First-principles data

[PBEsol] Y3Sc3RhPb2 (P-62m, no. 189): cell volume V (9 atoms) = 221.5 Å³
[HSE06] TiV2CN2 (Cm): cell volume V = 107.7 Å³, number of formula units Z = 2
[SG4] ZnSbP (P1): cell volume V = 130.4 Å³, number of atoms in the cell = 6
[MACE-MPA-0 (machine-learned potential)] Ca2HfPbO6 (P21/c): cell volume V (Z = 2) = 270.1 Å³
[PBEsol] Li3VS3Se (R3m, no. 160) (remark: doubtful: two programs disagree under PBEsol): cell volume V (hexagonal axes) = 626.8 Å³, number of atoms in the cell = 24, volume per atom = 26.12 Å³
[AM05] SrHfN2 (P4/nmm, no. 129): cell volume V = 131.0 Å³, number of formula units Z = 2, volume per atom = 16.37 Å³
[MACE-MPA-0 (machine-learned potential)] β-cristobalite SiO2 (I-42d, no. 122): cell volume V = 189.6 Å³, number of formula units Z = 4
[vdW-DF-cx] Y2Ni5Si2 (P4/mmm): cell volume V (9 atoms) = 129.1 Å³, volume per atom = 14.34 Å³
[r2SCAN] Dy2Pd2Cd (P4/mbm): cell volume V = 216.9 Å³, number of formula units Z = 2
[r2SCAN] CaMg2Hf9O3 (P-3m1, no. 164): cell volume V = 271.9 Å³, number of atoms in the cell = 15, volume per atom = 18.13 Å³
[HSE06+D3(BJ)] HfZrPtS6 (P3m1, no. 156): cell volume V = 179.5 Å³, number of atoms in the cell = 9
[r2SCAN] ZrZn7 (P4/mmm, no. 123): cell volume V (8 atoms) = 121.5 Å³
[B3LYP] Na3Sn2ClF6 (R-3c): cell volume V (hexagonal axes) = 1337 Å³, number of atoms in the cell = 72
[PBE] Cd2AsI (R3m, no. 160): cell volume V (hexagonal axes) = 437.4 Å³, number of atoms in the cell = 12, volume per atom = 36.45 Å³
[r2SCAN+D3(BJ)] ScClBr2 (C2/m, no. 12): cell volume V (Z = 4) = 468.4 Å³
[SOGGA11] Mo3GaC2 (P63/mmc, no. 194): cell volume V (Z = 2) = 150.4 Å³
[PET-OMAD-S+D3(BJ) (machine-learned potential)] WMoSSe3 (P21/m, no. 11): cell volume V = 218.8 Å³, number of atoms in the cell = 12
[PBE0] Al2SnO5 (Cmcm, no. 63): cell volume V (Z = 4) = 348.8 Å³
[SevenNet-l3i5 (machine-learned potential)] TaVNi8 (Pmmm, no. 47): cell volume V (10 atoms) = 117.4 Å³
[PET-OMat-S (machine-learned potential)] ordered Cd0.625Hg0.375S (P3m1, no. 156): cell volume V (16 atoms) = 423.8 Å³, volume per atom = 26.49 Å³
[PET-MAD-S 1.6 (machine-learned potential)] KGaSnS4 (I-4, no. 82): cell volume V (Z = 2) = 396.5 Å³, volume per atom = 28.32 Å³
[LDA] cubic antiperovskite Mg3NAs: cell volume V (5 atoms) = 71.87 Å³, volume per atom = 14.37 Å³
[PET-OMat-S (machine-learned potential)] MoPt2S4Te2 (C2/m, no. 12): cell volume V = 431.0 Å³, number of formula units Z = 2
[r2SCAN+rVV10] ordered Ge0.75Si0.25H (P3m1, no. 156): cell volume V (8 atoms) = 135.0 Å³